formula, symmetry, system, method, remark, result
V3GaN, Pm-3m, -, r2SCAN, -, size of the Ga NMR quadrupolar coupling CQ 6.98 MHz; position of the highest-frequency peak in the gallium NQR spectrum 3.49 MHz; electric field gradient Vzz at N 0.37 ×10²¹ V/m²; nitrogen electric field gradient (EFG) asymmetry parameter 0.00; size of the N NMR quadrupolar coupling CQ 0.183 MHz; position of the highest-frequency peak in the nitrogen NQR spectrum 0.137 MHz
Hf2VSnSe8 (hafnium vanadium tin selenide), "P2/m, no. 10", "atomically thin sheet, layer number N = 1", r²SCAN+D3(BJ), not the ground state; doubtful, energy of cleavage 0.35 J m-2
Mg2Ir2Ga3, C2/m, -2.4% biaxial strain in the (001) plane, PET-OMat-S (machine-learned potential), -, mean atomic volume 17.0 Å3/atom
NbMoFeCoSi2, "Pmn2_1, no. 31", -, r2SCAN, -, average formation energy E_f for a vacancy set 1.88 eV
La2Ru2Ir3B4 (lanthanum ruthenium iridium boride), "Fmmm, no. 69", -, r2SCAN, -, La-5d N(EF) per eV per La atom 0.44; La-4f N(EF) per eV per La atom 0.10; Ru-4d N(EF) per eV per Ru atom 1.07; Ir-5d N(EF) per eV per Ir atom 0.34; B-2p N(EF) per eV per B atom 0.32
Gd3MoO7 (gadolinium molybdenum oxide), "P2_12_12_1, no. 19", -, r²SCAN+U, -, average on-site harmonic force constant for gadolinium 206 N/m; average on-site harmonic force constant for molybdenum 523 N/m; average on-site harmonic force constant for oxygen 181 N/m
ZnSbP, P41212, -, r2SCAN, -, density ρ 4.85 g/cc; crystal binding energy relative to isolated atoms 2.59 eV atom⁻¹
TiHSeBr, "R3m, no. 160", -, r²SCAN+rVV10 shifted to the HSE06 gap, -, index of refraction at 589 nm for light polarized perpendicular to the c-axis 4.15; refractive index n in the crystallographic c direction at λ = 589 nm 3.21